Computed values

Within r2SCAN+rVV10, Tl2ReCl5F (space group I4mm) is found to have an antiferromagnetic ordering temperature of 13 K, a magnetic transition temperature from mean-field theory (MFT) of 33 K, a Curie–Weiss θ of -78 K, a magnon bandwidth W of 9.6 meV and a speed of the fastest magnons of 7.1 km/s. Within r2SCAN+U, tetragonal MgV4O9 (space group P4/n, No. 85) is found to have an antiferromagnetic ordering temperature of 11 K, a magnetic transition temperature from mean-field theory (MFT) of 23 K, a Curie–Weiss θ of -5.9 K, a magnon bandwidth W of 19 meV and a speed of the fastest magnons of 2.0 km/s. Within r²SCAN, tetragonal TiCo2Zn (space group P4/mmm, No. 123) is found to have an antiferromagnetic ordering temperature of 530 K, a magnetic transition temperature from mean-field theory (MFT) of 719 K, a magnon bandwidth W of 669 meV, a speed of the fastest magnons of 150 km/s and a minimum spin-wave velocity of 98 km/s. monoclinic Ca2CrTaO6 (space group P21/m, No. 11) was studied in r²SCAN, where its antiferromagnetic ordering temperature equals 52 K, its magnetic transition temperature from mean-field theory (MFT) equals 136 K, its Curie–Weiss θ equals -143 K, its magnon bandwidth W equals 25 meV, its speed of the fastest magnons equals 14 km/s and its minimum spin-wave velocity equals 2.9 km/s. Within r²SCAN, VP2 (space group I4/mcm) is found to have an antiferromagnetic ordering temperature of 719 K, a magnetic transition temperature from mean-field theory (MFT) of 943 K, a magnon bandwidth W of 763 meV and a speed of the fastest magnons of 140 km/s. Within r²SCAN, monoclinic Li4RhOsO6 (space group C2, No. 5) is found to have an antiferromagnetic ordering temperature of 14 K, a magnetic transition temperature from mean-field theory (MFT) of 19 K, a Curie–Weiss θ of -3.8 K, a magnon bandwidth W of 4.0 meV, a speed of the fastest magnons of 1.6 km/s and a minimum spin-wave velocity of 0.70 km/s. NiAu2AlO6 (space group C2/c) was studied in r2SCAN+U, where its antiferromagnetic ordering temperature equals 24 K, its magnetic transition temperature from mean-field theory (MFT) equals 41 K, its Curie–Weiss θ equals -17 K, its magnon bandwidth W equals 28 meV, its speed of the fastest magnons equals 8.9 km/s and its minimum spin-wave velocity equals 4.5 km/s. RbCrP2Se5S2 (space group C2) was studied in r2SCAN+rVV10, where its antiferromagnetic ordering temperature equals 11 K, its magnetic transition temperature from mean-field theory (MFT) equals 20 K, its Curie–Weiss θ equals -25 K, its magnon bandwidth W equals 4.5 meV, its speed of the fastest magnons equals 2.9 km/s and its minimum spin-wave velocity equals 1.0 km/s.